DFT results

Formula & Space group & Case & Theory & Result \\
\hline
LaRhSi2(010) surface & P21/m & film thickness 8.2 Å & optB88-vdW & work function 3.84 eV \\
BeO (beryllium oxide) & F-43m & positive charge carriers (holes) & r2SCAN + spin-orbit coupling & Seebeck coefficient at 900 K (doping 1e+18 per cm³) 839 μV/K; Seebeck coefficient at 900 K (doping 1e+19 per cm³) 640 μV/K; Seebeck coefficient at 900 K (doping 1e+20 per cm³) 443 μV/K; Seebeck coefficient at 900 K (doping 1e+21 per cm³) 249 μV/K \\
CdBe4Te5 & Cmc21 & - & r2SCAN+rVV10 & calculated least direct gap 2.59 eV \\
MgZn7O8 & P3m1 & - & r2SCAN meta-GGA & bulk modulus 147 GPa \\
Ti5B6 & Cmmm & - & r2SCAN with the coupling to phonons & Sommerfeld coefficient γ in r2SCAN, with any correction for spin-orbit coupling 11.13 mJ/(mol K²) \\
Bi2Sn3Sb6 & R3m & - & PET-MAD-S 1.6 (machine-learned potential) & volume 31.2 Å³ per atom \\
TlLa3O6 & Cmc21 & - & r2SCAN meta-GGA & distance to the next valence band 0.00 eV \\
NdCu4Au & F-43m & - & r2SCAN meta-GGA & volume 15.3 Å³ per atom \\